La3CCl3 in I4132
functional: r2SCAN
energy width of the hyperbolic regime: 0.00 eV
chroma C*: 1
CIE 1976 lightness (L*): 46
a*: -1
yellowness (b*): -1
smallest principal value of ħω_p: 1.66 eV